* tetragonal BeCP2 in I-42d, tetragonal: DFT-PBEsol elastic tensor component C33 169.2 GPa, elastic tensor component C44 16.97 GPa, ν_VRH 0.323, longitudinal sound velocity vl (polycrystalline) 6.033 km s⁻¹, vt (polycrystal) 3.086 km s⁻¹, Debye temperature from elastic wave velocities 386.8 K
* Nb4CrCuB4 in P4/m: DFT-HSE06 elastic tensor component C33 479.8 GPa, elastic tensor component C44 235.8 GPa, ν_VRH 0.212, longitudinal sound velocity vl (polycrystalline) 8.174 km s⁻¹, vt (polycrystal) 4.944 km s⁻¹, Debye temperature from elastic wave velocities 724.6 K
* MgCr2O4 in Cmcm: RPBE elastic tensor component C33 319 GPa, elastic tensor component C44 108 GPa, elastic tensor component C66 95.2 GPa
* tetragonal O6Ru2V in P42/mnm, tetragonal: DFT-HSE06 elastic tensor component C33 353.8 GPa, elastic tensor component C44 136.7 GPa, ν_VRH 0.337, longitudinal sound velocity vl (polycrystalline) 8.266 km s⁻¹, vt (polycrystal) 4.100 km s⁻¹, Debye temperature from elastic wave velocities 636.3 K
* rhombohedral Ca2Pt3Rh in R-3m, rhombohedral: DFT-PBEsol elastic tensor component C33 261.4 GPa, elastic tensor component C44 63.85 GPa, ν_VRH 0.293, longitudinal sound velocity vl (polycrystalline) 4.585 km s⁻¹, vt (polycrystal) 2.482 km s⁻¹, Debye temperature from elastic wave velocities 314.7 K
* CuMnO2 in C2/m: vdW-DF-cx elastic tensor component C33 374 GPa, elastic tensor component C44 27.5 GPa, elastic tensor component C66 39.1 GPa
* ZrSiS in P4/nmm: OFR2 elastic tensor component C33 223 GPa, elastic tensor component C44 96.2 GPa, elastic tensor component C66 130 GPa
* Ti6InSn in P-6m2: DFT-PBEsol elastic tensor component C33 232.5 GPa, elastic tensor component C44 31.11 GPa, ν_VRH 0.377, longitudinal sound velocity vl (polycrystalline) 5.169 km s⁻¹, vt (polycrystal) 2.301 km s⁻¹, Debye temperature from elastic wave velocities 298.3 K
* trigonal Ba2ClH3 in P-3m1, trigonal: DFT-PBEsol elastic tensor component C33 47.40 GPa, elastic tensor component C44 19.73 GPa, ν_VRH 0.268, longitudinal sound velocity vl (polycrystalline) 3.725 km s⁻¹, vt (polycrystal) 2.098 km s⁻¹, Debye temperature from elastic wave velocities 257.9 K
* K2Cd(CN)4 in Fd-3m: r2SCAN0 elastic tensor component C33 22.4 GPa, elastic tensor component C44 2.8 GPa, elastic tensor component C66 2.8 GPa
* otavite (CCdO3) in R-3c, rhombohedral: BEEF-vdW elastic tensor component C33 90.3 GPa, elastic tensor component C44 29.1 GPa, elastic tensor component C66 40.7 GPa
* tetragonal Al2PdSrZn in I4mm, tetragonal: DFT-PBEsol elastic tensor component C33 108.1 GPa, elastic tensor component C44 41.20 GPa, ν_VRH 0.303, longitudinal sound velocity vl (polycrystalline) 4.662 km s⁻¹, vt (polycrystal) 2.479 km s⁻¹, Debye temperature from elastic wave velocities 304.1 K
* rhombohedral AlCo3Sc2 in R-3m, rhombohedral: DFT-HSE06 (remark: doubtful: it relaxed to a cell whose proportions differ from the given one's by over 8%) elastic tensor component C33 254.6 GPa, elastic tensor component C44 30.08 GPa, ν_VRH 0.355, longitudinal sound velocity vl (polycrystalline) 5.893 km s⁻¹, vt (polycrystal) 2.796 km s⁻¹, Debye temperature from elastic wave velocities 389.7 K
* CaPdGa2Ge in I4mm: HSE03 elastic tensor component C33 152.3 GPa, elastic tensor component C44 36.41 GPa, ν_VRH 0.299, longitudinal sound velocity vl (polycrystalline) 4.545 km s⁻¹, vt (polycrystal) 2.431 km s⁻¹, Debye temperature from elastic wave velocities 301.7 K
* trigonal InLaSi2 in P-3m1, trigonal: DFT-PBEsol elastic tensor component C33 103.0 GPa, elastic tensor component C44 37.32 GPa, ν_VRH 0.295, longitudinal sound velocity vl (polycrystalline) 4.587 km s⁻¹, vt (polycrystal) 2.473 km s⁻¹, Debye temperature from elastic wave velocities 289.5 K
* tetragonal AgAsCu2Te4 in I-42m, tetragonal: DFT-PBEsol elastic tensor component C33 68.66 GPa, elastic tensor component C44 23.51 GPa, ν_VRH 0.359, longitudinal sound velocity vl (polycrystalline) 3.581 km s⁻¹, vt (polycrystal) 1.681 km s⁻¹, Debye temperature from elastic wave velocities 187.3 K
* rhombohedral C5Nb2Si2Ti in R3m, rhombohedral: DFT-PBEsol elastic tensor component C33 313.1 GPa, elastic tensor component C44 28.71 GPa, ν_VRH 0.356, longitudinal sound velocity vl (polycrystalline) 7.669 km s⁻¹, vt (polycrystal) 3.629 km s⁻¹, Debye temperature from elastic wave velocities 526.6 K
* trigonal N4NbTiZr2 in P3m1, trigonal: DFT-PBEsol elastic tensor component C33 575.2 GPa, elastic tensor component C44 112.9 GPa, ν_VRH 0.272, longitudinal sound velocity vl (polycrystalline) 8.197 km s⁻¹, vt (polycrystal) 4.588 km s⁻¹, Debye temperature from elastic wave velocities 687.3 K